| Compound | Symmetry | Theory | Result |
|---|---|---|---|
| FeNiPt2 | P4/mmm | r2SCAN+SOC | magnetic moment 5.06 μB/formula unit |
| BiLuSe2 | R-3m | r2SCAN+rVV10 | magnetic moment per formula unit 0.00 μB |